DFT results

[r²SCAN] V2PtC (space group R-3m): field gradient Vzz (V) = 0.83 ×10²¹ V/m², field gradient's asymmetry (V) = 0.00, quadrupole coupling size (V) = 1.04 MHz, highest NQR line (V) = 0.223 MHz, field gradient's asymmetry (C) = 0.00
[r²SCAN] Au3Ge4RhSr2 (space group No. 115): field gradient Vzz (Sr) = 1.12 ×10²¹ V/m², field gradient's asymmetry (Sr) = 0.57, quadrupole coupling size (Sr) = 8.29 MHz, highest NQR line (Sr) = 1.35 MHz, field gradient Vzz (Rh) = 1.56 ×10²¹ V/m², field gradient's asymmetry (Rh) = 0.00
[r²SCAN] In2Pd8Sn (space group No. 12): field gradient Vzz (In) = -4.79 ×10²¹ V/m², field gradient's asymmetry (In) = 0.77, quadrupole coupling size (In) = 89.4 MHz, highest NQR line (In) = 14.2 MHz, field gradient Vzz (Sn) = -7.36 ×10²¹ V/m², field gradient's asymmetry (Sn) = 0.35
[r²SCAN+rVV10] CeIn3Te6Y2 (space group No. 12): field gradient Vzz (Y) = -0.60 ×10²¹ V/m², field gradient's asymmetry (Y) = 0.48
[r²SCAN+U] Ca2FeO6Rh (space group No. 14): field gradient Vzz (Rh) = 10.5 ×10²¹ V/m², field gradient's asymmetry (Rh) = 0.38
[r²SCAN] GaGe7Zr4 (space group No. 119): field gradient Vzz (Ga) = -5.64 ×10²¹ V/m², field gradient's asymmetry (Ga) = 0.00, quadrupole coupling size (Ga) = 23.3 MHz, highest NQR line (Ga) = 11.7 MHz
[r²SCAN] MnNa3S6Y2 (space group No. 12): field gradient Vzz (Y) = -2.98 ×10²¹ V/m², field gradient's asymmetry (Y) = 0.72, field gradient Vzz (Mn) = 3.32 ×10²¹ V/m², field gradient's asymmetry (Mn) = 0.12, quadrupole coupling size (Mn) = 26.5 MHz, highest NQR line (Mn) = 7.92 MHz
[r²SCAN+U] Mg2Na3NpO6 (space group No. 12): field gradient Vzz (Mg) = 0.52 ×10²¹ V/m², field gradient's asymmetry (Mg) = 0.51, quadrupole coupling size (Mg) = 2.51 MHz, highest NQR line (Mg) = 0.719 MHz
[r²SCAN+rVV10] AgCaScTe3 (space group No. 11): field gradient Vzz (Ag) = 2.34 ×10²¹ V/m², field gradient's asymmetry (Ag) = 0.77, field gradient Vzz (Ca) = -1.26 ×10²¹ V/m², field gradient's asymmetry (Ca) = 0.62, quadrupole coupling size (Ca) = 1.24 MHz, highest NQR line (Ca) = 0.255 MHz
[r²SCAN] InN2Sr2 (space group No. 64): field gradient Vzz (In) = 20.1 ×10²¹ V/m², field gradient's asymmetry (In) = 0.95, quadrupole coupling size (In) = 376 MHz, highest NQR line (In) = 57.8 MHz
[r²SCAN+rVV10] GdRbTe2 (space group No. 166): field gradient Vzz (Rb) = -3.30 ×10²¹ V/m², field gradient's asymmetry (Rb) = 0.00, quadrupole coupling size (Rb) = 10.7 MHz, highest NQR line (Rb) = 5.33 MHz, field gradient Vzz (Gd) = 0.86 ×10²¹ V/m², field gradient's asymmetry (Gd) = 0.08
[r²SCAN+rVV10] NiS2 (nickel disulphide) (space group No. 14): field gradient Vzz (Ni) = -14.0 ×10²¹ V/m², field gradient's asymmetry (Ni) = 0.12, quadrupole coupling size (Ni) = 54.9 MHz, highest NQR line (Ni) = 27.5 MHz, field gradient Vzz (S) = 18.5 ×10²¹ V/m², field gradient's asymmetry (S) = 0.49
[r²SCAN] SrLaAu (space group Cmcm): field gradient Vzz (Sr) = 1.25 ×10²¹ V/m², field gradient's asymmetry (Sr) = 0.47, quadrupole coupling size (Sr) = 9.21 MHz, highest NQR line (Sr) = 1.51 MHz, field gradient's asymmetry (La) = 0.99
[r²SCAN] GeMgY (space group No. 62): field gradient Vzz (Ge) = 7.85 ×10²¹ V/m², field gradient's asymmetry (Ge) = 0.10, quadrupole coupling size (Ge) = 37.2 MHz, highest NQR line (Ge) = 6.19 MHz
[r²SCAN+rVV10] K3BiNp2Se6 (space group C2/m): field gradient Vzz (Bi) = -8.67 ×10²¹ V/m², field gradient's asymmetry (Bi) = 0.36, quadrupole coupling size (Bi) = 88.4 MHz, highest NQR line (Bi) = 14.6 MHz
[r²SCAN] BaO4Ru (space group No. 14): field gradient Vzz (Ba) = 9.52 ×10²¹ V/m², field gradient's asymmetry (Ba) = 0.13, quadrupole coupling size (Ba) = 54.4 MHz, highest NQR line (Ba) = 27.3 MHz, field gradient Vzz (Ru) = -5.03 ×10²¹ V/m², field gradient's asymmetry (Ru) = 0.67
[r²SCAN+rVV10] ClCsI2Li2 (space group No. 63): field gradient Vzz (Cl) = -2.85 ×10²¹ V/m², field gradient's asymmetry (Cl) = 0.60, quadrupole coupling size (Cl) = 5.62 MHz, highest NQR line (Cl) = 2.98 MHz
[r²SCAN+U] F5MgMo (space group No. 14): field gradient Vzz (Mg) = 2.16 ×10²¹ V/m², field gradient's asymmetry (Mg) = 0.87, quadrupole coupling size (Mg) = 10.4 MHz, highest NQR line (Mg) = 2.81 MHz, field gradient Vzz (Mo) = 8.42 ×10²¹ V/m², field gradient's asymmetry (Mo) = 0.21
[r²SCAN+rVV10] Ba8CuPd2 (space group No. 12): field gradient Vzz (Pd) = 7.60 ×10²¹ V/m², field gradient's asymmetry (Pd) = 0.55, quadrupole coupling size (Pd) = 121 MHz, highest NQR line (Pd) = 34.6 MHz, field gradient Vzz (Cu) = -4.52 ×10²¹ V/m², field gradient's asymmetry (Cu) = 0.24
[r²SCAN] SrY2Pd3 (space group P4/mmm): field gradient Vzz (Sr) = -4.44 ×10²¹ V/m², field gradient's asymmetry (Sr) = 0.00, quadrupole coupling size (Sr) = 32.8 MHz, highest NQR line (Sr) = 5.46 MHz, field gradient Vzz (Y) = 2.62 ×10²¹ V/m², field gradient's asymmetry (Y) = 0.00
[r²SCAN] GaOsSc2 (space group No. 123): field gradient Vzz (Sc) = 0.09 ×10²¹ V/m², field gradient's asymmetry (Sc) = 0.00, quadrupole coupling size (Sc) = 0.497 MHz, highest NQR line (Sc) = 0.107 MHz, field gradient Vzz (Ga) = -0.43 ×10²¹ V/m², field gradient's asymmetry (Ga) = 0.00
[r²SCAN] B4Cr2W (space group No. 71): field gradient Vzz (W) = 14.8 ×10²¹ V/m², field gradient's asymmetry (W) = 0.29, field gradient Vzz (Cr) = 1.92 ×10²¹ V/m², field gradient's asymmetry (Cr) = 0.02, quadrupole coupling size (Cr) = 6.97 MHz, highest NQR line (Cr) = 3.49 MHz
[r²SCAN] AgTi2(PO4)3 (silver titanium phosphate) (space group No. 167): field gradient Vzz (P) = 0.75 ×10²¹ V/m², field gradient's asymmetry (P) = 0.23
[r²SCAN] AgGaCr4Se8 (space group F-43m): field gradient Vzz (Ag) = 0.00 ×10²¹ V/m², field gradient Vzz (Ga) = 0.00 ×10²¹ V/m², field gradient Vzz (Cr) = -0.94 ×10²¹ V/m², field gradient's asymmetry (Cr) = 0.00, quadrupole coupling size (Cr) = 3.42 MHz, highest NQR line (Cr) = 1.71 MHz
[r²SCAN+rVV10] RbKPbS2 (space group C2/m): field gradient Vzz (Rb) = -6.64 ×10²¹ V/m², field gradient's asymmetry (Rb) = 0.18, quadrupole coupling size (Rb) = 21.4 MHz, highest NQR line (Rb) = 10.8 MHz, field gradient Vzz (K) = -1.24 ×10²¹ V/m², field gradient's asymmetry (K) = 0.20
[r²SCAN] BaGaPd (space group No. 12): field gradient Vzz (Ba) = -5.56 ×10²¹ V/m², field gradient's asymmetry (Ba) = 0.64, quadrupole coupling size (Ba) = 31.7 MHz, highest NQR line (Ba) = 16.9 MHz, field gradient Vzz (Pd) = 10.2 ×10²¹ V/m², field gradient's asymmetry (Pd) = 0.19
[r²SCAN+rVV10] AgBr4Pb (space group No. 14): field gradient Vzz (Ag) = -2.16 ×10²¹ V/m², field gradient's asymmetry (Ag) = 0.90, field gradient Vzz (Pb) = 7.59 ×10²¹ V/m², field gradient's asymmetry (Pb) = 0.52
[r²SCAN+U+rVV10] LiMn3Br8 (space group R-3m): field gradient Vzz (Li) = 0.00 ×10²¹ V/m², field gradient Vzz (Mn) = 0.30 ×10²¹ V/m², field gradient's asymmetry (Mn) = 0.16, quadrupole coupling size (Mn) = 2.43 MHz, highest NQR line (Mn) = 0.724 MHz
[r²SCAN] Au2Ca8Pd (space group No. 12): field gradient Vzz (Pd) = 5.66 ×10²¹ V/m², field gradient's asymmetry (Pd) = 0.92, quadrupole coupling size (Pd) = 90.3 MHz, highest NQR line (Pd) = 24.2 MHz
[r²SCAN] Ca6Mg2P (space group No. 225): field gradient Vzz (Ca) = -3.55 ×10²¹ V/m², field gradient's asymmetry (Ca) = 0.00, quadrupole coupling size (Ca) = 3.50 MHz, highest NQR line (Ca) = 0.751 MHz, field gradient Vzz (Mg) = 0.00 ×10²¹ V/m², field gradient Vzz (P) = 0.00 ×10²¹ V/m²
[r²SCAN] MoRu5V6 (space group No. 65): field gradient Vzz (Mo) = -1.33 ×10²¹ V/m², field gradient's asymmetry (Mo) = 0.18, quadrupole coupling size (Mo) = 0.707 MHz, highest NQR line (Mo) = 0.211 MHz
[r²SCAN+rVV10] Na7Al2Sb5 (space group P21/m): field gradient Vzz (Al) = -0.47 ×10²¹ V/m², field gradient's asymmetry (Al) = 0.79, quadrupole coupling size (Al) = 1.67 MHz, highest NQR line (Al) = 0.457 MHz